PBEsol gives Be4Zn2Se5Te [P3m1] a unit cell volume of 235.3 Å³ and a number of formula units Z of 1.